Computed values

compound	space group	functional	result
UGeO4	I41/a	r2SCAN+U	field gradient Vzz (Ge) 5.92 ×10²¹ V/m²; field gradient's asymmetry (Ge) 0.09; quadrupole coupling size (Ge) 28.1 MHz; highest NQR line (Ge) 4.67 MHz; field gradient Vzz (O) 9.49 ×10²¹ V/m²; field gradient's asymmetry (O) 0.38
triclinic VSn2TlBr8	P-1	r2SCAN+U+rVV10	field gradient Vzz (Tl) -12.2 ×10²¹ V/m²; field gradient's asymmetry (Tl) 0.64; field gradient Vzz (Sn) -6.77 ×10²¹ V/m²; field gradient's asymmetry (Sn) 0.25; field gradient Vzz (V) -6.38 ×10²¹ V/m²; field gradient's asymmetry (V) 0.19
monoclinic RhLaGe	P21/c	r2SCAN	field gradient Vzz (La) 4.64 ×10²¹ V/m²; field gradient's asymmetry (La) 0.61; quadrupole coupling size (La) 23.1 MHz; highest NQR line (La) 4.76 MHz; field gradient Vzz (Rh) 17.4 ×10²¹ V/m²; field gradient's asymmetry (Rh) 0.42
La3Ag2Zn2	Immm	r2SCAN	field gradient Vzz (Ag) 12.6 ×10²¹ V/m²; field gradient's asymmetry (Ag) 0.36; field gradient Vzz (Zn) 6.15 ×10²¹ V/m²; field gradient's asymmetry (Zn) 0.17; quadrupole coupling size (Zn) 18.2 MHz; highest NQR line (Zn) 5.42 MHz
hexagonal Ga2Zr6B	P-62m	r2SCAN	field gradient Vzz (Ga) 9.04 ×10²¹ V/m²; field gradient's asymmetry (Ga) 0.00; quadrupole coupling size (Ga) 37.4 MHz; highest NQR line (Ga) 18.7 MHz; field gradient Vzz (B) -0.92 ×10²¹ V/m²; field gradient's asymmetry (B) 0.00
rhombohedral Sn2Ta3Ti3	R32	r2SCAN	field gradient Vzz (Ti) -2.40 ×10²¹ V/m²; field gradient's asymmetry (Ti) 0.16; quadrupole coupling size (Ti) 14.3 MHz; highest NQR line (Ti) 3.06 MHz; field gradient Vzz (Ta) 11.2 ×10²¹ V/m²; field gradient's asymmetry (Ta) 0.30
triclinic Hg2LiRbF8	P-1	r2SCAN	field gradient Vzz (Rb) -8.01 ×10²¹ V/m²; field gradient's asymmetry (Rb) 0.20; quadrupole coupling size (Rb) 25.9 MHz; highest NQR line (Rb) 13.0 MHz; field gradient Vzz (Li) -0.146 ×10²¹ V/m²
Tl2FeRhO6	R3	r2SCAN+U	field gradient Vzz (Fe) 1.13 ×10²¹ V/m²; field gradient's asymmetry (Fe) 0.03; field gradient Vzz (Rh) -1.88 ×10²¹ V/m²; field gradient's asymmetry (Rh) 0.05
tetragonal IrFe4	I4/m	r2SCAN	field gradient Vzz (Fe) -0.37 ×10²¹ V/m²; field gradient's asymmetry (Fe) 0.60
orthorhombic CuNi3	Cmmm	r2SCAN	field gradient Vzz (Cu) 0.17 ×10²¹ V/m²; field gradient's asymmetry (Cu) 0.40; quadrupole coupling size (Cu) 0.909 MHz; highest NQR line (Cu) 0.466 MHz
monoclinic InMn2TlCl6	C2/c	r2SCAN+U+rVV10	field gradient Vzz (In) -1.43 ×10²¹ V/m²; field gradient's asymmetry (In) 0.54; quadrupole coupling size (In) 26.7 MHz; highest NQR line (In) 4.35 MHz
tetragonal Sn3AuPt4La2	P-4m2	r2SCAN	field gradient Vzz (La) -3.01 ×10²¹ V/m²; field gradient's asymmetry (La) 0.85; quadrupole coupling size (La) 15.0 MHz; highest NQR line (La) 2.96 MHz
orthorhombic Sn4TeS3	Pmn21	r2SCAN+rVV10	field gradient Vzz (Te) -5.47 ×10²¹ V/m²; field gradient's asymmetry (Te) 0.22
tetragonal La4Sb2Te	I-42d	r2SCAN+rVV10	field gradient Vzz (La) -5.42 ×10²¹ V/m²; field gradient's asymmetry (La) 0.44; quadrupole coupling size (La) 27.0 MHz; highest NQR line (La) 5.67 MHz; field gradient Vzz (Sb) 5.54 ×10²¹ V/m²; field gradient's asymmetry (Sb) 0.33
hexagonal Ti4SbAsN2	P-6m2	r2SCAN	field gradient Vzz (Sb) -20.5 ×10²¹ V/m²; field gradient's asymmetry (Sb) 0.00; quadrupole coupling size (Sb) 269 MHz; highest NQR line (Sb) 80.7 MHz; field gradient Vzz (As) -9.54 ×10²¹ V/m²; field gradient's asymmetry (As) 0.00
orthorhombic SnNb5	Cmmm	r2SCAN	field gradient Vzz (Sn) -6.90 ×10²¹ V/m²; field gradient's asymmetry (Sn) 0.91
orthorhombic RhRuLaB2	F222	r2SCAN	field gradient Vzz (Ru) 11.9 ×10²¹ V/m²; field gradient's asymmetry (Ru) 0.08; quadrupole coupling size (Ru) 132 MHz; highest NQR line (Ru) 39.6 MHz; field gradient Vzz (Rh) 11.5 ×10²¹ V/m²; field gradient's asymmetry (Rh) 0.24
orthorhombic In4Rh2LaCa	Amm2	r2SCAN	field gradient Vzz (Ca) -3.14 ×10²¹ V/m²; field gradient's asymmetry (Ca) 0.92; quadrupole coupling size (Ca) 3.09 MHz; highest NQR line (Ca) 0.602 MHz; field gradient Vzz (La) 5.88 ×10²¹ V/m²; field gradient's asymmetry (La) 0.76
YScMgZn	P4mm	r2SCAN	field gradient Vzz (Mg) -0.21 ×10²¹ V/m²; field gradient's asymmetry (Mg) 0.00; quadrupole coupling size (Mg) 1.03 MHz; highest NQR line (Mg) 0.309 MHz; field gradient Vzz (Zn) -0.63 ×10²¹ V/m²; field gradient's asymmetry (Zn) 0.00
rhombohedral Hf3CdRb2O8	R3m	r2SCAN	field gradient Vzz (Cd) 14.1 ×10²¹ V/m²; field gradient's asymmetry (Cd) 0.00; field gradient Vzz (Hf) 30.2 ×10²¹ V/m²; field gradient's asymmetry (Hf) 0.35; quadrupole coupling size (Hf) 2458 MHz; highest NQR line (Hf) 520 MHz
rhombohedral HgMgLi2I6	R3	r2SCAN+rVV10	field gradient Vzz (Mg) 0.52 ×10²¹ V/m²; field gradient's asymmetry (Mg) 0.00; quadrupole coupling size (Mg) 2.51 MHz; highest NQR line (Mg) 0.753 MHz
orthorhombic CuGe2As3	Imm2	r2SCAN	field gradient Vzz (Cu) 2.55 ×10²¹ V/m²; field gradient's asymmetry (Cu) 0.49; quadrupole coupling size (Cu) 13.6 MHz; highest NQR line (Cu) 7.05 MHz; field gradient Vzz (Ge) -4.32 ×10²¹ V/m²; field gradient's asymmetry (Ge) 0.27
monoclinic KHIBr	Pm	r2SCAN+rVV10	field gradient Vzz (Br) 49.2 ×10²¹ V/m²; field gradient's asymmetry (Br) 0.06; quadrupole coupling size (Br) 367 MHz; highest NQR line (Br) 184 MHz
Tl5Sb2Br12	C2/m	r2SCAN+rVV10	field gradient Vzz (Sb) -11.0 ×10²¹ V/m²; field gradient's asymmetry (Sb) 0.21; quadrupole coupling size (Sb) 145 MHz; highest NQR line (Sb) 43.1 MHz